Computed values

| crystal | space group | system | functional | migration energy for three-dimensional diffusion [eV] |
|---|---|---|---|---|
| U3TaC4 | P2/c | C migration by the vacancy mechanism, path: the easiest that leads in all three directions | r2SCAN on a learned potential's paths | 1.93 |
| Ni3InAl2 | P4/mmm | Ni migration by the interstitial mechanism, path: the easiest that leads in all three directions | r2SCAN on a learned potential's paths | 0.98 |
| chalcopyrite CuAlSe2 | #122 | Cu hopping between interstitial positions, ion charge: 1, path: the easiest that leads in all three directions | r2SCAN on a learned potential's paths | 0.22 |
| CdZn4Se5 | #160 | Zn hopping between interstitial positions, ion charge: 2, path: the easiest that leads in all three directions | r2SCAN on a learned potential's paths | 1.54 |
| BaTbAgTe3 | #63 | Ag vacancy migration, ion charge: 1, path: the easiest that leads in all three directions | r2SCAN+rVV10 on a learned potential's paths | 2.02 |